Simulation summary

| Crystal | Space group | Method | Result |
|---|---|---|---|
| Al<sub>4</sub>ZnP<sub>4</sub>S | R3m, #160 | MACE-MPA-0 (machine-learned potential) | conventional cell volume (hexagonal axes) 619.6 Å³; number of atoms in the cell 30 |
| Ca<sub>2</sub>SCl<sub>2</sub> | R-3m, #166 | HSE06+D3 | volume of the unit cell (hexagonal axes) 392.9 Å³; number of atoms in the cell 15 |
| Al<sub>2</sub>GaN<sub>3</sub> | Cc, #9 | GGA-PBEsol | unit cell volume 258.5 Å³; number of atoms in the cell 24 |
| As2O3 | Cc | r²SCAN+rVV10 | unit cell volume 317.2 Å³; number of atoms in the cell 20 |